DFT results

[r2SCAN + SOC] Ba₅Cd₂Sb₄O₂ [C2/m] (remark: The undoped crystal's own electrons and holes change the coefficient by 10 μV/K or more up to 10¹⁸ per cm³ at 300 K, up to 10²⁰ at 600 K and up to 10²⁰ at 900 K, and the second set's often at heavier doping and lower temperature too. Those values, of which some even have their sign reversed, hang on the gap, and on giving electrons and holes the same relaxation time. r2SCAN usually makes a gap too narrow. HSE06 gives these bands a gap of 0.37 eV): 300 K conductivity-to-relaxation-time ratio (undoped) = 0.14 ×10¹⁸ per Ω m s, 600 K conductivity-to-relaxation-time ratio (undoped) = 1.4 ×10¹⁸ per Ω m s, 900 K conductivity-to-relaxation-time ratio (undoped) = 3.7 ×10¹⁸ per Ω m s
[r2SCAN + SOC] BiSiTe3 [R-3] (remark: The undoped crystal's own electrons and holes change the coefficient by 10 μV/K or more up to 10¹⁹ per cm³ at 600 K and up to 10¹⁹ at 900 K, and the second set's often at heavier doping and lower temperature too. Those values, of which some even have their sign reversed, hang on the gap, and on giving electrons and holes the same relaxation time. r2SCAN usually makes a gap too narrow. HSE06 gives these bands a gap of 0.39 eV): 300 K conductivity-to-relaxation-time ratio (undoped) = 0.0025 ×10¹⁸ per Ω m s, 600 K conductivity-to-relaxation-time ratio (undoped) = 0.13 ×10¹⁸ per Ω m s, 900 K conductivity-to-relaxation-time ratio (undoped) = 0.67 ×10¹⁸ per Ω m s
[HSE06 + SOC] P2TeSe6 [R3]: σaa/τ at zero doping and T = 900 K = 0.00073 ×10¹⁸ per Ω m s, undoped conductivity σ along lattice vector c divided by scattering time τ at 900 K = 0.00054 ×10¹⁸ per Ω m s
[r2SCAN + SOC] InPSe₃S [P1]: intrinsic electrical conductivity in the most conductive direction divided by the relaxation time at 900 K = 3.3e-05 ×10¹⁸ per Ω m s, second-largest eigenvalue of the σ/τ tensor at zero doping and 900 K = 2.5e-05 ×10¹⁸ per Ω m s, intrinsic conductivity per relaxation time σ/τ at 900 K along the least conductive axis = 2e-05 ×10¹⁸ per Ω m s
[r2SCAN + SOC] La4Se7S [P1] (remark: The undoped crystal's own electrons and holes change the coefficient by 10 μV/K or more up to 10¹⁹ per cm³ at 600 K and up to 10¹⁹ at 900 K, and the second set's often at heavier doping and lower temperature too. Those values hang on the gap, and on giving electrons and holes the same relaxation time. r2SCAN usually makes a gap too narrow): intrinsic conductivity per relaxation time σ/τ at 300 K along the least conductive axis = 0.00094 ×10¹⁸ per Ω m s, intrinsic conductivity per relaxation time σ/τ at 600 K along the least conductive axis = 0.075 ×10¹⁸ per Ω m s, intrinsic conductivity per relaxation time σ/τ at 900 K along the least conductive axis = 0.39 ×10¹⁸ per Ω m s
[r2SCAN + SOC] In4Se3 [Pnnm] (remark: The undoped crystal's own electrons and holes change the coefficient by 10 μV/K or more up to 10¹⁸ per cm³ at 600 K and up to 10¹⁹ at 900 K, and the second set's often at heavier doping and lower temperature too. Those values, of which some even have their sign reversed, hang on the gap, and on giving electrons and holes the same relaxation time. r2SCAN usually makes a gap too narrow. HSE06 gives these bands a gap of 0.59 eV): undoped conductivity σ along lattice vector c divided by scattering time τ at 300 K = 0.00026 ×10¹⁸ per Ω m s, undoped conductivity σ along lattice vector c divided by scattering time τ at 600 K = 0.038 ×10¹⁸ per Ω m s, undoped conductivity σ along lattice vector c divided by scattering time τ at 900 K = 0.28 ×10¹⁸ per Ω m s
[HSE06] samarium nitride [Fm3̄m]: 600 K conductivity-to-relaxation-time ratio (undoped) = 0.020 ×10¹⁸ per Ω m s, 900 K conductivity-to-relaxation-time ratio (undoped) = 0.31 ×10¹⁸ per Ω m s
[r2SCAN + SOC] orthorhombic iron disilicide (remark: The undoped crystal's own electrons and holes change the coefficient by 10 μV/K or more up to 10¹⁹ per cm³ at 900 K, and the second set's often at heavier doping and lower temperature too. Those values hang on the gap, and on giving electrons and holes the same relaxation time. HSE06 gives these bands a gap of 1.60 eV): σaa/τ at zero doping and T = 600 K = 0.0011 ×10¹⁸ per Ω m s, σaa/τ at zero doping and T = 900 K = 0.034 ×10¹⁸ per Ω m s, σbb/τ at zero doping and T = 600 K = 0.0014 ×10¹⁸ per Ω m s, σbb/τ at zero doping and T = 900 K = 0.050 ×10¹⁸ per Ω m s, undoped conductivity σ along lattice vector c divided by scattering time τ at 600 K = 0.00095 ×10¹⁸ per Ω m s, undoped conductivity σ along lattice vector c divided by scattering time τ at 900 K = 0.032 ×10¹⁸ per Ω m s
[r2SCAN + SOC] beta-ruthenium tetraphosphide [P1̄] (remark: The undoped crystal's own electrons and holes change the coefficient by 10 μV/K or more up to 10¹⁸ per cm³ at 900 K, and the second set's often at heavier doping and lower temperature too. Those values hang on the gap, and on giving electrons and holes the same relaxation time. r2SCAN usually makes a gap too narrow. HSE06 gives these bands a gap of 1.92 eV): 900 K conductivity-to-relaxation-time ratio (undoped) = 0.0042 ×10¹⁸ per Ω m s
[HSE06 + SOC] BiCuMo₂O₈ [P1]: 900 K conductivity-to-relaxation-time ratio (undoped) = 0.00054 ×10¹⁸ per Ω m s
[r2SCAN + SOC] Sr₈Cu₃In₄N₅ [Immm] (remark: The undoped crystal's own electrons and holes change the coefficient by 10 μV/K or more up to 10²⁰ per cm³ at 300 K, up to 10²⁰ at 600 K and up to 10²¹ at 900 K, and the second set's often at heavier doping and lower temperature too. Those values, of which some even have their sign reversed, hang on the overlap, and on giving electrons and holes the same relaxation time. r2SCAN can close a real gap): undoped conductivity σ along lattice vector c divided by scattering time τ at 300 K = 4.5 ×10¹⁸ per Ω m s, undoped conductivity σ along lattice vector c divided by scattering time τ at 600 K = 5.1 ×10¹⁸ per Ω m s, undoped conductivity σ along lattice vector c divided by scattering time τ at 900 K = 5.7 ×10¹⁸ per Ω m s
[HSE06 + SOC] Cu2HgSiTe2Se2 [C2]: intrinsic electrical conductivity in the most conductive direction divided by the relaxation time at 600 K = 0.0017 ×10¹⁸ per Ω m s, intrinsic electrical conductivity in the most conductive direction divided by the relaxation time at 900 K = 0.042 ×10¹⁸ per Ω m s, second-largest eigenvalue of the σ/τ tensor at zero doping and 600 K = 0.0015 ×10¹⁸ per Ω m s, second-largest eigenvalue of the σ/τ tensor at zero doping and 900 K = 0.040 ×10¹⁸ per Ω m s, intrinsic conductivity per relaxation time σ/τ at 600 K along the least conductive axis = 0.0011 ×10¹⁸ per Ω m s, intrinsic conductivity per relaxation time σ/τ at 900 K along the least conductive axis = 0.028 ×10¹⁸ per Ω m s
[r2SCAN + SOC] Ba2SrCa3Te6 [C2/m]: 900 K conductivity-to-relaxation-time ratio (undoped) = 0.00034 ×10¹⁸ per Ω m s
[HSE06 + SOC] Ca₄Ni₃C₅ [C2/m]: 300 K conductivity-to-relaxation-time ratio (undoped) = 46 ×10¹⁸ per Ω m s, 600 K conductivity-to-relaxation-time ratio (undoped) = 46 ×10¹⁸ per Ω m s, 900 K conductivity-to-relaxation-time ratio (undoped) = 48 ×10¹⁸ per Ω m s
[r2SCAN + SOC] aluminum antimonide [P4₂/mnm] (remark: The undoped crystal's own electrons and holes change the coefficient by 10 μV/K or more up to 10¹⁸ per cm³ at 900 K, and the second set's often at heavier doping and lower temperature too. Those values hang on the gap, and on giving electrons and holes the same relaxation time. r2SCAN usually makes a gap too narrow. HSE06 gives these bands a gap of 1.12 eV): σaa/τ at zero doping and T = 600 K = 0.00064 ×10¹⁸ per Ω m s, σaa/τ at zero doping and T = 900 K = 0.023 ×10¹⁸ per Ω m s, undoped conductivity σ along lattice vector c divided by scattering time τ at 600 K = 0.00040 ×10¹⁸ per Ω m s, undoped conductivity σ along lattice vector c divided by scattering time τ at 900 K = 0.018 ×10¹⁸ per Ω m s
[HSE06 + SOC] ordered InAs₀.₂₅P₀.₇₅ [P4̄3m]: 600 K conductivity-to-relaxation-time ratio (undoped) = 8.6e-05 ×10¹⁸ per Ω m s, 900 K conductivity-to-relaxation-time ratio (undoped) = 0.0056 ×10¹⁸ per Ω m s
[HSE06 + SOC] chalcopyrite BeGeP₂: 900 K conductivity-to-relaxation-time ratio (undoped) = 0.00046 ×10¹⁸ per Ω m s
[r2SCAN + SOC] zirconium trisulfide [Cmcm] (remark: The undoped crystal's own electrons and holes change the coefficient by 10 μV/K or more up to 10¹⁸ per cm³ at 900 K, and the second set's often at heavier doping and lower temperature too. Those values hang on the gap, and on giving electrons and holes the same relaxation time. r2SCAN usually makes a gap too narrow. HSE06 gives these bands a gap of 1.82 eV): σaa/τ at zero doping and T = 900 K = 0.0022 ×10¹⁸ per Ω m s, σbb/τ at zero doping and T = 900 K = 0.00042 ×10¹⁸ per Ω m s, undoped conductivity σ along lattice vector c divided by scattering time τ at 900 K = 0.0083 ×10¹⁸ per Ω m s
[HSE06 + SOC] AgBiZnO4 [Imma]: undoped conductivity σ along lattice vector c divided by scattering time τ at 300 K = 0.0052 ×10¹⁸ per Ω m s, undoped conductivity σ along lattice vector c divided by scattering time τ at 600 K = 0.47 ×10¹⁸ per Ω m s, undoped conductivity σ along lattice vector c divided by scattering time τ at 900 K = 2.2 ×10¹⁸ per Ω m s
[r2SCAN + SOC] silver copper sulfide [Cmcm] (remark: The undoped crystal's own electrons and holes change the coefficient by 10 μV/K or more up to 10¹⁹ per cm³ at 600 K and up to 10²⁰ at 900 K, and the second set's often at heavier doping and lower temperature too. Those values, of which some even have their sign reversed, hang on the gap, and on giving electrons and holes the same relaxation time. r2SCAN usually makes a gap too narrow. HSE06 gives these bands a gap of 1.03 eV): σaa/τ at zero doping and T = 300 K = 0.0013 ×10¹⁸ per Ω m s, σaa/τ at zero doping and T = 600 K = 0.20 ×10¹⁸ per Ω m s, σaa/τ at zero doping and T = 900 K = 1.5 ×10¹⁸ per Ω m s, σbb/τ at zero doping and T = 900 K = 0.86 ×10¹⁸ per Ω m s
[HSE06 + SOC] BiRuSe [P2₁/c]: intrinsic electrical conductivity in the most conductive direction divided by the relaxation time at 600 K = 0.0039 ×10¹⁸ per Ω m s, intrinsic electrical conductivity in the most conductive direction divided by the relaxation time at 900 K = 0.099 ×10¹⁸ per Ω m s, second-largest eigenvalue of the σ/τ tensor at zero doping and 600 K = 0.0036 ×10¹⁸ per Ω m s, second-largest eigenvalue of the σ/τ tensor at zero doping and 900 K = 0.098 ×10¹⁸ per Ω m s, intrinsic conductivity per relaxation time σ/τ at 600 K along the least conductive axis = 0.0024 ×10¹⁸ per Ω m s, intrinsic conductivity per relaxation time σ/τ at 900 K along the least conductive axis = 0.061 ×10¹⁸ per Ω m s
[r2SCAN + SOC] CaAg₂Te₂ [P3̄m1]: 900 K conductivity-to-relaxation-time ratio (undoped) = 0.0013 ×10¹⁸ per Ω m s
[HSE06 + SOC] AgGe₂As₃ [Cc]: intrinsic conductivity per relaxation time σ/τ at 300 K along the least conductive axis = 3.8 ×10¹⁸ per Ω m s, intrinsic conductivity per relaxation time σ/τ at 600 K along the least conductive axis = 5.6 ×10¹⁸ per Ω m s, intrinsic conductivity per relaxation time σ/τ at 900 K along the least conductive axis = 7.8 ×10¹⁸ per Ω m s
[HSE06 + SOC] Y₂AgP₂O [C2/m]: intrinsic electrical conductivity in the most conductive direction divided by the relaxation time at 300 K = 0.0040 ×10¹⁸ per Ω m s, intrinsic electrical conductivity in the most conductive direction divided by the relaxation time at 600 K = 0.40 ×10¹⁸ per Ω m s, intrinsic electrical conductivity in the most conductive direction divided by the relaxation time at 900 K = 2.2 ×10¹⁸ per Ω m s, second-largest eigenvalue of the σ/τ tensor at zero doping and 300 K = 0.0024 ×10¹⁸ per Ω m s, second-largest eigenvalue of the σ/τ tensor at zero doping and 600 K = 0.20 ×10¹⁸ per Ω m s, second-largest eigenvalue of the σ/τ tensor at zero doping and 900 K = 1.0 ×10¹⁸ per Ω m s